{"compound": "wöhlerite (Na2Ca4ZrNbSi4O17F)", "method": "r²SCAN", "O 2p orbital occupancy per atom": 5.2, "normalized first moment of the occupied O 2p projected density of states about the VBM [eV]": -2.19, "F 2p orbital occupancy per atom": 5.8, "normalized first moment of the occupied F 2p projected density of states about the VBM [eV]": -2.97}
{"compound": "Ba1 Ca1 Mg1", "space_group": "I4mm", "system": "(110) plane strained biaxially by -1%", "method": "PET-OMat-S (machine-learned potential)", "remark": "without LO-TO splitting", "ω_max(Γ) [cm⁻¹]": 176}
{"compound": "La6Ga2NF", "space_group": "Fm-3m", "method": "r2SCAN+rVV10", "mean La Bader volume [Å^3]": 25.9, "mean Ga Bader volume [Å^3]": 37.5, "mean N Bader volume [Å^3]": 12.9, "mean F Bader volume [Å^3]": 10.6}
{"compound": "Al0.5Ga0.5As0.4375P0.5625/Zn0.125Cd0.25Mg0.625S heterojunction grown on Ge(110)", "method": "HSE06 + SOC", "remark": "this method failed a lab check: barrier for electrons", "electron barrier from Al0.5Ga0.5As0.4375P0.5625 into Zn0.125Cd0.25Mg0.625S [eV]": -0.291}